Calculated properties

Compound, Symmetry, Method, Result
Zn₃SeS₂, No. 9, r2SCAN+rVV10, cell volume V (24 atoms) 487.7 Å³
Li₂YScI₈ (lithium yttrium scandium iodide), No. 12, optB88-vdW, cell volume (24 atoms) 874.1 Å³